At the DFT-r2SCAN level, ordered Sr0.5Ca0.5NiIn2 (Amm2) shows a SC transition temperature (mu star = 0.10) of 0.00 K and a SC transition temperature (mu star = 0.16) of 0.00 K.
At the DFT-r2SCAN level, Ir4SiP (P4/mmm) shows a SC transition temperature (mu star = 0.10) of 0.60 K and a SC transition temperature (mu star = 0.16) of 0.00 K.
According to DFT-r2SCAN, TiCu2P2 (P-3m1) has a SC transition temperature (mu star = 0.10) of 0.00 K and a SC transition temperature (mu star = 0.16) of 0.00 K.
According to DFT-r2SCAN, Al6AuCuY2 (P4mm) has a SC transition temperature (mu star = 0.10) of 0.00 K and a SC transition temperature (mu star = 0.16) of 0.00 K.
At the DFT-r2SCAN level, Nb2C (P-3m1) shows a SC transition temperature (mu star = 0.10) of 0.00 K and a SC transition temperature (mu star = 0.16) of 0.00 K.
At the DFT-r2SCAN level, RhPd4Zn5 (P4/mmm) shows a SC transition temperature (mu star = 0.10) of 0.00 K and a SC transition temperature (mu star = 0.16) of 0.00 K.
According to DFT-r2SCAN, Ta3ZrC4 (Pm-3m) has a SC transition temperature (mu star = 0.10) of 11 K and a SC transition temperature (mu star = 0.16) of 6.7 K.
At the DFT-r2SCAN level, ScB4 (P4/mbm) shows a SC transition temperature (mu star = 0.10) of 0.45 K and a SC transition temperature (mu star = 0.16) of 0.00 K.
At the DFT-r2SCAN level, BaMg2GaSi (I4mm) shows a SC transition temperature (mu star = 0.10) of 0.00 K and a SC transition temperature (mu star = 0.16) of 0.00 K.
At the DFT-r2SCAN level, Rh2Ge (Pnma) shows a SC transition temperature (mu star = 0.10) of 1.7 K and a SC transition temperature (mu star = 0.16) of 0.46 K.
At the PBEsol with spin–orbit coupling level, FeSi-type SnRh shows a SC transition temperature (mu star = 0.10) of 0.00 K and a SC transition temperature (mu star = 0.16) of 0.00 K.
According to DFT-r2SCAN, Pd5SrGe2 (Immm) has a SC transition temperature (mu star = 0.10) of 0.38 K and a SC transition temperature (mu star = 0.16) of 0.00 K.